Simulation summary

Crystal & Symmetry & System & Method & Result & measured \\
\hline
CaSn2Te3 & P-3m1 & - & PBEsol & K_0 45 GPa & - \\
HfRhIn5 & P4/mmm, tetragonal & - & r2SCAN & wavelength of the reflectance dip 520 nm; R at the reflectance dip 51 % & - \\
Rb2KBP2 & C2/c & - & r²SCAN+rVV10 & effective hole mass m_h parallel to [101] 1.7 m0; effective hole mass m_h parallel to [10−1] 2.7 m0; b-axis hole effective mass 3.2 m0 & - \\
BiNbO4 (bismuth niobate) & Pnna, orthorhombic & - & B3LYP & total (electronic + ionic) dielectric constant 40.7 & static permittivity = 41 (ceramic, sintered at 920 C with ZnO-B2O3 aid, microwave frequency) \\
Ti4SiPN2 & P-6m2, hexagonal & - & r2SCAN & interband imaginary permittivity ε″ at 3 eV 15; interband imaginary permittivity ε″ at 5 eV 9.0 & - \\
ordered ZnTe0.2Se0.8 & R3m, rhombohedral & - & HSE06 + spin-orbit coupling & thermoelectric power of the undoped crystal at 600 K with density-of-states scattering -908 μV K⁻¹; thermoelectric power of the undoped crystal at 900 K with density-of-states scattering -618 μV K⁻¹ & - \\
NaBeSb & P6_3/mmc, hexagonal & hole transport & HSE06 + spin-orbit coupling & highest power factor normalised by the relaxation time at 600 K with a Seebeck coefficient of magnitude no less than 100 microvolts per K 16 ×10¹⁰ W/(m K² s) & - \\
ScIr4Zn8 & I4/mmm & - & r2SCAN & minimum iridium–zinc bond distance d_min 2.54 Å; minimum scandium–zinc bond distance d_min 2.76 Å & - \\